With GGA-PBEsol, we obtain for ZrTa3Si8 (Cm) a conventional cell volume (Z = 2) of 361.6 Å³ and a volume per atom of 15.06 Å³.
Calculations on calcium platinum silicide (Ca2PtSi2) (P4/mbm) with r²SCAN yield a unit cell volume (Z = 2) of 197.8 Å³.
Calculations on MgB2Se4 (I-4) with r²SCAN+rVV10 yield a unit cell volume of 272.0 Å³ and a number of atoms in the cell of 14.
With HSE, we obtain for CeCuOTe (P4/nmm) a cell volume V of 161.3 Å³ and a number of formula units Z of 2.
With r²SCAN, we obtain for zirconium platinum carbide (Zr3PtC) (Imma) a volume of the unit cell of 360.0 Å³ and a number of atoms in the cell of 20.
With r²SCAN+U, we obtain for lithium manganese iron oxide (LiMnFeO4) (Pmn21) a volume of the conventional unit cell (14 atoms) of 135.4 Å³.
With r²SCAN+rVV10, we obtain for cesium beryllium fluoride (CsBeF3) (Pnma) a volume of the conventional unit cell of 349.8 Å³ and a number of formula units Z of 4.
Calculations on titanium tantalum boride (TiTaB2) (P21/m) with r²SCAN yield a unit cell volume (8 atoms) of 87.36 Å³ and a volume per atom of 10.92 Å³.